* LiCa2LuO4 (Fmm2): r2SCAN volume of the conventional unit cell 410.9 Å³, number of formula units Z 4, volume per atom 12.84 Å³
* wurtzite BeSe (P63mc): r²SCAN+rVV10 unit cell volume (4 atoms) 68.32 Å³
* K2ThSnSe4 (P2/m): PET-MAD-S 1.6+D3(BJ) (machine-learned potential) cell volume (Z = 1) 244.7 Å³
* CdTiRuIr (Imm2): HSE06 unit cell volume (8 atoms) 122.0 Å³, volume per atom 15.25 Å³
* Pb3CdSSe3 (Cm): LDA unit cell volume (Z = 2) 402.0 Å³
* WCrAl10 (P312): r2SCAN volume of the unit cell 177.0 Å³, number of formula units Z 1
* NaCuZr2F11 (P-1): r²SCAN+U unit cell volume (15 atoms) 209.8 Å³
* Be2PbGeP4 (I-4): r2SCAN cell volume V 306.6 Å³, number of formula units Z 2